Simulation summary

compound; space group; system; functional; remark; surface energy γ [J/m²]
CeGa2; P6/mmm; (10-11) surface, terminated by Ga over Ce; r2SCAN; -; 1.0
Sc4Hf2Tc3Al3; P-3m1; (0001) surface; r2SCAN; -; 1.7
Magnéli phase V5O9; P-1; (001) surface, ending in O over V2O and O; r2SCAN; -; 1.3
MnRhCoGa; F-43m; (110) surface, 8.2 Å thick film; PBEsol; -; 2.3
orthorhombic NdNiO3; -; (121) surface; r2SCAN; -; 1.4
Sr3Pd2P3; P-62m; (21-31) surface; r2SCAN; -; 0.9
(COS)(CO2)7; P2_1; (102) surface; r2SCAN+rVV10; -; 0.1
Ca8Ta11NbO38; P2; (010) surface; r2SCAN; -; 1.0
MgHg2ZnS4; Pmn2_1; (010) surface; r2SCAN; -; 0.3
As2S5; P2_1/c; (11-4) surface; r2SCAN+rVV10; -; 0.2
MnAuCuAl; F-43m; (110) surface, 6.5 Å thick film; r2SCAN; doubtful: it includes the strain energy of another functional's geometry; 1.2
CuSe2O5; C2/c; (310) surface, terminated by Se (out of SeO2) over 3 O, 2 O (out of SeO2) and Cu2Se2; r2SCAN+rVV10; -; 0.3
Mn5Ga12; Amm2; (100) surface; r2SCAN; perhaps lowered by a distortion; 1.1
NaAg5; P6/mmm; (11-21) surface; r2SCAN; -; 0.8
BaIrAlO6; P312; (11-20) surface, 10.1 Å film; HSE06; doubtful: it includes the strain energy of another functional's geometry; 0.6
KLi2AcBi2; P-3m1; (11-20) surface, 7.3 Å thick film; PBEsol; -; 0.6